First-principles data

| compound | space group | theory | tuned SR EXX fraction [%] | spatial spread of the Wannier orbital on which the hybrid functional is tuned [Å²] |
|---|---|---|---|---|
| MgIn2SnO6 | R3 | an optimally tuned hybrid (PBE-based) | 24.5 | 1.22 |
| tetragonal MgHgSn2P4 | I-4 | an optimally tuned hybrid (PBE-based) | 20.8 | 3.12 |